compound, symmetry, functional, result
MnFe2P6, "P2/m, No. 10", PBE, volume of the unit cell 232.6 Å³; number of atoms in the cell 18; volume per atom 12.92 Å³
GaAl3O6, "Cm, No. 8", PBE, volume of the conventional unit cell 198.6 Å³; number of formula units Z 2; volume per atom 9.930 Å³
As2STe2, "P2/m, No. 10", SevenNet-0+D3(BJ) (machine-learned potential), cell volume 254.1 Å³; number of atoms in the cell 10
HfPdIn2, "P4/mmm, No. 123", r2SCAN+SOC, unit cell volume 77.47 Å³; number of formula units Z 1; volume per atom 19.37 Å³
1T-titanium(IV) selenide, -, optB86b-vdW, unit cell volume (3 atoms) 64.35 Å³; volume per atom 21.45 Å³
Ge2Bi5, C2/m, r2SCAN+rVV10, unit cell volume (Z = 4) 860.4 Å³
manganese(II) orthosilicate (Mn2SiO4), "Pnma, No. 62", r2SCAN+rVV10, cell volume (28 atoms) 318.6 Å³
InSn2NbO6, "P4/mmm, No. 123", PBEsol, cell volume (10 atoms) 135.6 Å³; volume per atom 13.56 Å³
In2BiSb, P4mm, rVV10, unit cell volume (4 atoms) 125.2 Å³; volume per atom 31.31 Å³
Fe12SiGe3, "Pm-3m, No. 221", SevenNet-0 (machine-learned potential), volume of the conventional unit cell 186.2 Å³; number of formula units Z 1
CsTiO6Br, "P312, No. 149", r2SCAN+D3(BJ), unit cell volume (Z = 1) 146.6 Å³
Sr10TeSSe8, "Cmmm, No. 65", HSE06, cell volume V 1248 Å³; number of formula units Z 2; volume per atom 31.19 Å³